BaMg4Ag2 (P42/mnm)
functional: r2SCAN meta-GGA
compression modulus: 40 GPa